YAgNiF6 [P-31c] was studied in hybrid DFT (HSE06), where its maximum absolute local magnetic moment on Ni (atomic-sphere integration) equals 1.76 μB.
A nitrogen interstitial (Nᵢ) in yttrium aluminum nitride YAl₇N₈ [#8] was studied in r²SCAN with HSE06 band edges, where its transition level ε(3+/2+) measured down from the CBM equals 4.48 eV, its transition level ε(0/-) measured from the VBM equals 2.46 eV, its transition level ε(0/-) measured down from the CBM equals 2.06 eV, its transition level ε(-/3-) measured from the VBM equals 4.38 eV and its transition level ε(-/3-) measured down from the CBM equals 0.15 eV.